Computed values

HSE predicts that CdZn₂S₃ [Cc] has a calculated band gap of 2.8 eV.

r²SCAN+rVV10 gives Ba₆Sb₂AsBr₃ [C2/m] an electrons per atom (filled shells, As 4s) of 1.8, a band centre from the valence band top (filled shells, As 4s) of -8.53 eV, an electrons per atom (filled shells, As 4p) of 5.0, a band centre from the valence band top (filled shells, As 4p) of -0.59 eV, an electrons per atom (filled shells, Br 4p) of 5.8 and a band centre from the valence band top (filled shells, Br 4p) of -4.32 eV.

r²SCAN with HSE06 band edges predicts that the point defect N(S) in KHfS₂F [P2₁/m] (2e site (0.68, 0.25, 0.97)) (remark: further charges may be stable) has an emission width at 300 K (electron capture at charge 0) of 0.56 eV.

r²SCAN gives ZnCN₂ (zinc cyanamide) [I4̄2d] (for T = 300 K) a frequency below which heat is carried (50%) of 53 cm-1 and a frequency below which heat is carried (90%) of 123 cm-1.

r²SCAN+rVV10 gives the (001) face of SnBrCl [Pnma] (Br-terminated, with Sn beneath) an outer atoms move out from slab middle (Br) of 0.10 Å.

r²SCAN-L gives Re substituting for Ti in rock-salt TiC [Fm-3m] (1 in 16) (remark: doubtful) a substitution energy of 2.4 eV.

r²SCAN and PBEsol+U predicts that AgCrSe₂ (silver chromium diselenide) [R3m] has a static dielectric constant of 19.

r²SCAN gives LiRh₂Si₂ [P4/mbm] a shear modulus of 76.2 GPa, a Young's modulus of 200 GPa, a Poisson ratio of 0.31, a density of 6.68 g/cm³, a hydrostatic bulk modulus of 179 GPa and a universal anisotropy index of 0.53.

HSE06 with spin-orbit coupling where it matters, over all directions predicts that Sb₂Cl₇F₃ [C2] has an electron effective mass of 0.80 m_e.

GGA-PBEsol predicts that the (111̄) face of FeNi₃GaGe₃ [Pm] has a surface energy of 1.5 J/m2.

GGA-PBEsol predicts that BeMgZn2S4 [P-42m] (-1.5% biaxial strain in the (100) plane) has a lowest optical phonon at the zone centre (negative if imaginary) of 89.04 cm⁻¹, a mean electronic relative permittivity of 5.444 and a long-wavelength refractive index (mean over directions) of 2.333.

r²SCAN gives Er₂UO₆ [Immm] (remark: 4f levels left out) an energy above hull of 0.0 meV/atom and a density of 10.14 g/cm³.